DFT results

With r2SCAN, we obtain for Y$_{6}$Pb$_{8}$OF$_{32}$ [R-3] a density-of-states mass of conduction electrons of 10 m₀, an effective DOS N$_{c}$ (T = 300 K) of 8.3e+20 cm⁻³, a splitting between the lowest and second-lowest conduction bands of 0.00 eV, a m$_{dh}$* of 25 m₀, a 300 K effective density of valence-band states N$_{V}$ of 3.1e+21 cm⁻³ and a splitting of the top two valence bands of 0.00 eV. Calculations on TlInI2 [Amm2] with r2SCAN+rVV10 yield a density-of-states mass of conduction electrons of 0.43 m₀, an effective DOS N$_{c}$ (T = 300 K) of 7.2e+18 cm⁻³, a splitting between the lowest and second-lowest conduction bands of 0.73 eV, a hole effective mass m$_{p}$* of 0.58 m₀, a m$_{dh}$* of 0.88 m₀ and a 300 K effective density of valence-band states N$_{V}$ of 2.1e+19 cm⁻³. With r2SCAN+rVV10, we obtain for MoTeSe [P6$_{3}$mc] a density-of-states mass of conduction electrons of 2.0 m₀, an effective DOS N$_{c}$ (T = 300 K) of 6.9e+19 cm⁻³, a splitting between the lowest and second-lowest conduction bands of 0.42 eV, a hole effective mass m$_{p}$* of 1.1 m₀, a m$_{dh}$* of 1.1 m₀ and a 300 K effective density of valence-band states N$_{V}$ of 3.1e+19 cm⁻³. Calculations on C$_{4}$H$_{12}$O$_{14}$P$_{2}$Zn [P-1] with r2SCAN+rVV10 yield a density-of-states mass of conduction electrons of 3.8 m₀, an effective DOS N$_{c}$ (T = 300 K) of 1.9e+20 cm⁻³, a splitting between the lowest and second-lowest conduction bands of 0.75 eV, a hole effective mass m$_{p}$* of 4.8 m₀, a m$_{dh}$* of 5.0 m₀ and a 300 K effective density of valence-band states N$_{V}$ of 2.8e+20 cm⁻³.